## ScInO$_{3}$ [R3c]
DD-r²SCANH results
calculated smallest direct gap: 5.391 eV

## MgCaSbI [R$\bar{3}$m], sheet, 1L
HSE12+SOC results
calculated smallest direct gap: 2.792 eV
hole eff. mass (directional harmonic avg.): 0.256 m_e

## C$_{18}$H$_{12}$ClN$_{3}$O$_{3}$ [P$\bar{1}$]
GW (G₀W₀@r²SCAN) results
calculated smallest direct gap: 4.273 eV

## Mg2Ga2S5 [P-3m1], +2% biaxial strain in the (0001) plane, other dimensions held
HSE06+D3 results
calculated smallest direct gap: 2.202 eV
ΔE vs. the undeformed cell: 7.303 meV per atom
average in-plane normal stress (+ tensile, − compressive): 2.925 GPa

## Sc$_{2}$Ca$_{3}$O$_{6}$ [I4/mmm], in the unit cell of Ca$_{3}$Al$_{2}$O$_{6}$
HSE06 results
calculated smallest direct gap: 4.581 eV
hole eff. mass (directional harmonic avg.): 1.042 m_e

## C$_{4}$H$_{8}$N$_{10}$O$_{8}$ [P$\bar{1}$], under biaxial strain of -3% in the (001) plane
HSE06+D3(BJ) results
calculated smallest direct gap: 3.820 eV

## CaBeAsH [P3m1], on the lattice of CaBePH
PBEsol+D3(BJ) results
calculated smallest direct gap: 1.789 eV

## Ga$_{4}$BP$_{5}$ [I$\bar{4}$], in the unit cell of Ga$_{4}$BAs$_{5}$
HISS results
calculated smallest direct gap: 2.842 eV

## beta-Zn$_{2}$P$_{2}$O$_{7}$ [C2/m]
r²SCAN+rVV10 results
calculated smallest direct gap: 5.146 eV